crystal & symmetry & system & functional & remark & surface formation energy [J m⁻²] \\
\hline
Hf₃Au₄Sn₄ & Cm & (301̄) slab & DFT-r2SCAN & may be polar & 1.3 \\
TaWB & Cmcm & (001) slab, half a plane of TaWB termination above TaWB & DFT-r2SCAN & - & 4.0 \\
CsTiNb₂W₈Si₂₂N₄₄ & Pm & (010) slab & DFT-r2SCAN & - & 0.1 \\
ordered Mg₀.₂Hg₀.₈Te & R3m & (010) slab, d_slab = 9.2 Å & r2SCAN+D4 & doubtful: it includes the strain energy of another functional's geometry & 0.3 \\
ZrTaC₂ & Pmmn & (010) slab, d_slab = 6.8 Å & MACE-MPA-0 (machine-learned potential) & - & 2.0 \\
silver tetrafluoroborate (AgBF₄) & Pnma & (100) slab, F termination above Ag & DFT-r2SCAN & - & 0.3 \\
Cu₂Si & P6̄2m & (101̄0) slab, d_slab = 21.9 Å & DFT-PBEsol & - & 1.3 \\
Ac₂Ge₂Te & R3̄m & (011̄8) slab & r2SCAN+D4 & - & 0.9 \\
NaAgC2 & P4/mmm & (110) surface, 7.9 Å film & DFT-PBEsol & - & 0.2 \\
Ga₂SeS₂ & I4₁md & (110) slab, Ga termination above half a plane of S and Se & r2SCAN+rVV10 & - & 0.6 \\
ZrRh₅In₄ & P4/mmm & (110) slab, d_slab = 4.6 Å & DFT-PBEsol & - & 1.4 \\
ordered CdGeAs₁.₅P₀.₅ & C2 & (101) slab & DFT-r2SCAN & - & 0.6 \\
Tl2(CN2)3 & R-3c & (10-10) surface & DFT-r2SCAN & - & 0.4 \\
Sr₃Ga₂O₆ & I4/mmm & (100) slab & DFT-r2SCAN & - & 1.0 \\
Y₂InSe & P6₃/mmc & (101̄2) slab & r2SCAN+rVV10 & - & 1.0 \\
Ra₂InPaO₆ & P4/mmm & (102) slab & DFT-r2SCAN & may be polar & 1.2 \\